{"compound": "GePoO4", "space_group": "I41/amd, #141", "method": "DFT-r2SCAN", "unit cell volume (Z = 4) [Å³]": 319.4}